Simulation summary

| Crystal | Space group | Functional | Remark | Result |
|---|---|---|---|---|
| hexagonal BaP2N4 | P-62m | r2SCAN | - | conventional cell volume 184.9 Å³; number of formula units Z 2; volume per atom 13.21 Å³ |
| Ca2Al3Si4 | Cmc21 | r2SCAN | - | volume of the conventional unit cell 672.1 Å³; number of formula units Z 4 |
| Mg2Hg2TeSe3 | Pm | PBEsol | - | volume of the unit cell (8 atoms) 232.8 Å³; volume per atom 29.10 Å³ |
| tetragonal GeSb2Se4 | I-4m2 | PBEsol | - | conventional cell volume 355.6 Å³; number of formula units Z 2; volume per atom 25.40 Å³ |
| orthorhombic AgBiSe | Pnma | SOGGA | - | unit cell volume 346.7 Å³; number of formula units Z 4; volume per atom 28.89 Å³ |
| orthorhombic CI3F | Pnma | r²SCAN+rVV10 | - | volume of the unit cell (Z = 4) 622.6 Å³ |
| trigonal Cd3In2S6 | P3m1 | r²SCAN+rVV10 | - | conventional cell volume 268.2 Å³; number of atoms in the cell 11 |
| trigonal Y2Pt3PdGa2 | P3m1 | r2SCAN | - | unit cell volume (8 atoms) 149.2 Å³ |
| orthorhombic CoCrSe3 | Cmc2_1 | r2SCAN | - | volume of the unit cell (Z = 4) 368.4 Å³ |
| SrNi4Sn2 | I4/mcm | r2SCAN | - | unit-cell volume (Z = 4) 474.3 Å³ |
| monoclinic Rh7Pt5 | C2/m | r2SCAN | - | unit cell volume (24 atoms) 344.6 Å³ |
| Mn2TiO4 | P4322 | r²SCAN+U | - | cell volume V 326.8 Å³; number of atoms in the cell 28; volume per atom 11.67 Å³ |
| monoclinic TlBS2 | Cc | PBE | - | unit cell volume (Z = 8) 750.4 Å³ |
| tetragonal Fe6PdNi | P4/mmm | EAM (force field) | doubtful: it relaxed to a cell whose proportions differ from the given one's by over 8% | unit-cell volume 95.93 Å³; number of formula units Z 1; volume per atom 11.99 Å³ |
| cubic Mn3Ge | Pm-3n | PBEsol | - | unit cell volume 89.33 Å³; number of atoms in the cell 8; volume per atom 11.17 Å³ |
| monoclinic ordered GaP0.5As0.5 | Cm | AM05 | - | cell volume V 349.2 Å³; number of atoms in the cell 16 |
| Hf5P5O2 | C2/m | PBEsol | - | unit-cell volume (24 atoms) 385.0 Å³ |
| hexagonal Co3Ni | P6_3/mmc | r2SCAN | - | volume of the unit cell 84.80 Å³; number of formula units Z 2; volume per atom 10.60 Å³ |
| monoclinic Zn3PBr3 | Pm | HSEsol | - | conventional cell volume 180.6 Å³; number of formula units Z 1 |
| monoclinic BaSiOS2 | P2_1 | r²SCAN+rVV10 | - | unit cell volume 239.1 Å³; number of formula units Z 2; volume per atom 23.91 Å³ |
| tetragonal Ga3P2As | I-4m2 | SevenNet-l3i5 (machine-learned potential) | - | conventional cell volume (Z = 2) 260.2 Å³ |
| tetragonal scandium niobate (ScNbO4) | P-4m2 | TPSS | - | cell volume V (Z = 1) 64.79 Å³; volume per atom 10.80 Å³ |
| KNa3Al4Se6 | C2/m | r²SCAN+rVV10 | - | cell volume V 693.0 Å³; number of formula units Z 2 |
| trigonal RbNaZnF6 | P312 | PBEsol | - | unit cell volume (9 atoms) 157.7 Å³ |